Calculated properties

Within r²SCAN+U, tetragonal Am2 O4 Ti1 (I4/mmm, #139) is found to have a wavelength of the dip in R(λ) of 580 nm and a reflectance at the dip of 9 %.

Within r2SCAN meta-GGA, rhombohedral Al2 Sr2 Zn15 (R-3m, #166) is found to have a wavelength of the dip in R(λ) of 740 nm and a reflectance at the dip of 67 %.

monoclinic Ir1 Rh1 W1 (P21/m, #11) was studied in r2SCAN meta-GGA, where its wavelength of the dip in R(λ) equals 690 nm and its reflectance at the dip equals 59 %.

Within r2SCAN meta-GGA, tetragonal Hf5 Ru4 Ta1 (P4/mmm, #123) is found to have a wavelength of the dip in R(λ) of 430 nm and a reflectance at the dip of 45 %.

cubic Ga1 Mg3 N1 (Pm-3m, #221) was studied in r2SCAN meta-GGA, where its wavelength of the dip in R(λ) equals 420 nm and its reflectance at the dip equals 27 %.

hexagonal Pt2 Si3 (P63/mmc, #194) was studied in r2SCAN meta-GGA, where its wavelength of the dip in R(λ) equals 480 nm and its reflectance at the dip equals 40 %.

tetragonal Ag1 Hf1 Pt1 (P4/nmm, #129) was studied in r2SCAN meta-GGA, where its wavelength of the dip in R(λ) equals 670 nm and its reflectance at the dip equals 40 %.

Within r2SCAN meta-GGA, orthorhombic Si4 Th1 Y2 (Immm, #71) is found to have a wavelength of the dip in R(λ) of 440 nm and a reflectance at the dip of 38 %.

rhombohedral In1 Ta1 Ti6 (R-3m, #166) was studied in r2SCAN meta-GGA, where its wavelength of the dip in R(λ) equals 490 nm and its reflectance at the dip equals 47 %.

Within r2SCAN meta-GGA, NdZnIn (P63/mmc) is found to have a wavelength of the dip in R(λ) of 480 nm and a reflectance at the dip of 39 %.

Within r2SCAN meta-GGA, orthorhombic Au5 Ca6 (Immm, #71) is found to have a wavelength of the dip in R(λ) of 480 nm and a reflectance at the dip of 31 %.

Within r2SCAN meta-GGA, tetragonal Cr1 Rh2 Zn1 (P4/mmm, #123) is found to have a wavelength of the dip in R(λ) of 400 nm and a reflectance at the dip of 55 %.

Within r2SCAN meta-GGA, Zr5Ga2Bi2 (Cmce) is found to have a wavelength of the dip in R(λ) of 420 nm and a reflectance at the dip of 40 %.

Sr2InBiP (P21/m) was studied in r²SCAN+rVV10, where its wavelength of the dip in R(λ) equals 540 nm and its reflectance at the dip equals 31 %.

tetragonal Ag1 N1 Sc1 Zr2 (P4/mmm, #123) was studied in r2SCAN meta-GGA, where its wavelength of the dip in R(λ) equals 610 nm and its reflectance at the dip equals 45 %.

NaTl (Fd-3m) was studied in r2SCAN meta-GGA, where its wavelength of the dip in R(λ) equals 470 nm and its reflectance at the dip equals 61 %.

CaLa2Pd4Ga3 (P-4m2) was studied in r2SCAN meta-GGA, where its wavelength of the dip in R(λ) equals 440 nm and its reflectance at the dip equals 38 %.

Within r²SCAN+rVV10, orthorhombic Ba3 La1 S4 (Cmmm, #65) is found to have a wavelength of the dip in R(λ) of 690 nm and a reflectance at the dip of 4 %.

cubic Ba3 Ca1 Pd1 (Pm-3m, #221) was studied in r2SCAN meta-GGA, where its wavelength of the dip in R(λ) equals 480 nm and its reflectance at the dip equals 30 %.

tetragonal Th2 Tl1 (I4/mcm, #140) was studied in r2SCAN meta-GGA, where its wavelength of the dip in R(λ) equals 720 nm and its reflectance at the dip equals 65 %.

Within r²SCAN+rVV10, cubic Bi1 Hg1 In2 (Fm-3m, #225) is found to have a wavelength of the dip in R(λ) of 720 nm and a reflectance at the dip of 53 %.

monoclinic Ni1 P4 (P21/c, #14) was studied in r2SCAN meta-GGA, where its wavelength of the dip in R(λ) equals 670 nm and its reflectance at the dip equals 34 %.

YSnSi (Cmcm) was studied in r2SCAN meta-GGA, where its wavelength of the dip in R(λ) equals 450 nm and its reflectance at the dip equals 48 %.

orthorhombic Au1 La2 N1 (Pnma, #62) was studied in r²SCAN+rVV10, where its wavelength of the dip in R(λ) equals 460 nm and its reflectance at the dip equals 23 %.